Simulation summary

With r²SCAN+U, we obtain for Na3Ni2RuO6 in C2/m a bulk/shear modulus ratio of 1.67, a speed of longitudinal sound waves of 6.60 km/s, a transverse sound velocity of 3.81 km/s, a Debye-averaged speed of sound of 4.23 km/s, a TD of 575 K and a minimum lattice thermal conductivity κ_min of 1.6 W/(m K).
Calculations on monoclinic Ba3 Bi4 O1 in P21/c with r²SCAN+rVV10 yield a bulk/shear modulus ratio of 2.58, a speed of longitudinal sound waves of 2.46 km/s, a transverse sound velocity of 1.24 km/s, a Debye-averaged speed of sound of 1.39 km/s, a TD of 126 K and a minimum lattice thermal conductivity κ_min of 0.25 W/(m K).
Calculations on Sc8C2O in C2/m with r²SCAN (remark: metallic, and in good metals electrons carry most of the heat) yield a bulk/shear modulus ratio of 1.76, a speed of longitudinal sound waves of 6.84 km/s, a transverse sound velocity of 3.89 km/s, a Debye-averaged speed of sound of 4.33 km/s, a TD of 490 K and a minimum lattice thermal conductivity κ_min of 1.2 W/(m K).
Calculations on NH4V(HPO3)2 in Cmc21 with r²SCAN+U+rVV10 yield a bulk/shear modulus ratio of 1.90, a speed of longitudinal sound waves of 6.23 km/s, a transverse sound velocity of 3.47 km/s, a Debye-averaged speed of sound of 3.86 km/s, a TD of 542 K and a minimum lattice thermal conductivity κ_min of 1.6 W/(m K).